Computed values

Q: What does r2SCAN+rVV10 give for HfTe3 (P21/m)?
A: The Δa/a (%) per 1% ΔV/V is 0.20, the percent change in lattice parameter b per 1% change in volume is 0.24 and the percent change in lattice parameter c per 1% change in volume is 0.54.

Task: estimate the DFT (r2SCAN) result for Al4 C4 Zr1 (P-3m1).
Answer: Δa/a (%) per 1% ΔV/V 0.32 and percent change in lattice parameter c per 1% change in volume 0.35

Task: estimate the DFT (r2SCAN) result for Li1 O2 Ta1 (P6_3/mmc).
Answer: Δa/a (%) per 1% ΔV/V 0.23 and percent change in lattice parameter c per 1% change in volume 0.54

Task: estimate the DFT (r2SCAN) result for Cu7Ag (P4/mmm).
Answer: Δa/a (%) per 1% ΔV/V 0.29 and percent change in lattice parameter c per 1% change in volume 0.42